| compound | symmetry | functional | relative total energy (P42/mnm phase taken as zero) [meV/atom] |
|---|---|---|---|
| CSe2 | Pbcn | r²SCAN+D3(BJ) | -10.09 |